DFT results

Rb<sub>4</sub>CdBr<sub>6</sub> (space group R-3c)
functional: r2SCAN+rVV10
unit-cell volume (hexagonal axes): 2340 Å³
number of formula units Z: 6

Mg4O3(OH)2 (space group P-3m1)
functional: r2SCAN+rVV10
unit cell volume (Z = 1): 93.72 Å³

Sc<sub>6</sub>WO<sub>12</sub> (space group R-3)
functional: PET-OMat-S+D3(BJ) (machine-learned potential)
cell volume V (hexagonal axes, Z = 3): 652.8 Å³

TiSiC2 (space group R3m)
functional: PET-MAD-S 1.6+D3(BJ) (machine-learned potential)
unit cell volume (hexagonal axes, 12 atoms): 138.4 Å³